Calculated properties

1. NaTlZn2F6 (P4/mmm, No. 123): r2SCAN meta-GGA nearest neighbours (Zn–F) 1.98 Å, nearest neighbours (Na–F) 2.77 Å, nearest neighbours (Tl–F) 2.86 Å
2. EuCdSn (P63mc, No. 186): r2SCAN meta-GGA mean Bader basin volume (Eu) 22.0 Å³, mean Bader basin volume (Cd) 26.0 Å³, mean Bader basin volume (Sn) 34.9 Å³
3. Ta2Ru3Si2 (R3m, No. 160): r2SCAN shifted to the HSE06 gap calculated onset above band gap 0.82 eV, onset of direct absorption at 10 per μm 2.15 eV, direct absorption at 589 nm 7.9 per μm, efficiency of an ideal solar cell 0.5 μm thick by direct absorption 11.5 %
4. BaTiTe3 (P63/mmc): r2SCAN+rVV10 electrons per atom (filled shells, Te 5p) 4.7, band centre from the Fermi level (filled shells, Te 5p) -2.56 eV
5. double perovskite Ca2AlNbO6: r2SCAN meta-GGA highest mode slope 5.1 cm-1/GPa, highest mode Gruneisen parameter 1.16, least Gruneisen parameter of modes from 50 cm-1 0.78, bulk modulus 189 GPa
6. CsZnZrTe3 (P21/m, No. 11): HSE06 hybrid DFT calculated band gap 0.00 eV
7. Y2AlInO6 (P21/c), on the lattice of Sc2AlInO6: r2SCAN meta-GGA lowest optical phonon at the zone centre (negative if imaginary) 111.3 cm⁻¹, mean electronic relative permittivity 3.979, long-wavelength refractive index (mean over directions) 1.995
8. C11H13Br2N3Ni (P-1): r2SCAN+rVV10 electron density of states mass 20 m_e, effective density of conduction states at 300 K 2.3e+21 per cm³, distance to the next conduction band of its spin 0.01 eV, hole density of states mass 13 m_e, effective density of valence states at 300 K 1.1e+21 per cm³, distance to the next valence band of its spin 0.02 eV
9. RhSn3 (Cmce, No. 64): phonons alone in r2SCAN, at 300 K mean free path of electrons at 300 K in r2SCAN 8.7 nm
10. Rb2U3WO12 (C2/m, No. 12): r2SCAN+U electrons per atom (filled shells, W 5d) 2.9, band centre from the valence band top (filled shells, W 5d) -5.05 eV, electrons per atom (filled shells, O 2p) 4.7, band centre from the valence band top (filled shells, O 2p) -2.97 eV
11. C8H24Cl2AgN4O8 (P-1, No. 2): TM density of states within about 0.4 eV of the Fermi level 0.060 states/eV per atom
12. Al2SiTe (I-42d, No. 122), Te-on-Si antisite: HSE06 hybrid DFT (remark: further charges may be stable) transition level above valence band (+2/+1) 1.44 eV, transition level below conduction band (+2/+1) 0.14 eV, transition level above valence band (+1/0) 1.55 eV, transition level below conduction band (+1/0) 0.03 eV
13. Ta2Nb6V (P-1, No. 2): r2SCAN meta-GGA magnetic moment 0.00 μB/atom
14. Hf2NiRuSb2 (I-42d): r2SCAN meta-GGA volume 19.7 Å³/atom
15. NaSmSe2 (R-3m): Boltzmann equation in r2SCAN share of the lattice thermal conductivity that is tunnelling between modes at 300 K by the Boltzmann equation in r2SCAN 3.00 %, ratio of the best direction's lattice thermal conductivity to the worst's at 300 K by the Boltzmann equation in r2SCAN 3.13, lattice thermal conductivity in its worst direction at 300 K by the Boltzmann equation in r2SCAN 1.31 W/(m K), mean width of the phonons, as a share of their frequency, at 300 K by the Boltzmann equation in r2SCAN 2.00 %, mean lattice thermal conductivity in r2SCAN at 300 K 3.17 W/(m K)
16. calcite-type iron carbonate: r2SCAN+D4, under hydrostatic pressure bulk modulus 123 GPa [lab value: bulk modulus 123.7 GPa (siderite, isotropic polycrystal average)]
17. Rb2Cu(H2P2O7)2·2H2O (P-1), (001) surface, ending in O over H, from the bulk band edges: r2SCAN meta-GGA surface ionization energy 6.15 eV
18. ZrGeSi (I41/amd, No. 141), (001) face: r2SCAN meta-GGA surface energy 1.81 J/m2
19. V3W5 (Im-3m, No. 229): vdW-DF2 lowest optical phonon at the zone centre (negative if imaginary) 131.3 cm⁻¹
20. Rh (110)/Nb3Te4 (10-10): r2SCAN+rVV10 shortest distance across 2.59 Å
21. Co-Ga-Zr glass (20 at.% Ga and 12 at.% Zr, balance Co): r2SCAN meta-GGA (remark: a learned potential made the glass) harmonic heat capacity (100 K) 0.231 J/(g K), harmonic heat capacity (150 K) 0.298 J/(g K), harmonic heat capacity (200 K) 0.331 J/(g K), harmonic heat capacity (250 K) 0.349 J/(g K), harmonic heat capacity (300 K) 0.359 J/(g K), harmonic heat capacity (400 K) 0.369 J/(g K)
22. CsI2 (C2/m, No. 12): r2SCAN+rVV10 shifted to the HSE06 gap onset of direct absorption at 10 per μm 2.03 eV, efficiency of an ideal solar cell 0.5 μm thick by direct absorption 21.1 %
23. ScNi2 (Fd-3m), (331) surface, no spin: r2SCAN meta-GGA work function 3.65 eV
24. RuIr (P-6m2, No. 187), face: (0 0 1): a learned potential, on slabs that it relaxed and DFT didn't mean surface energy of the equilibrium shape, from slabs that a learned potential relaxed and DFT didn't 3.47 J/m², share of the equilibrium shape on its main form of face, from slabs that a learned potential relaxed and DFT didn't 49 %, flatness of the equilibrium shape, from slabs that a learned potential relaxed and DFT didn't 1.04, elongation of the equilibrium shape, from slabs that a learned potential relaxed and DFT didn't 1, sphericity of the equilibrium shape, from slabs that a learned potential relaxed and DFT didn't 0.95, share of the equilibrium shape on {001}, from slabs that a learned potential relaxed and DFT didn't 15 %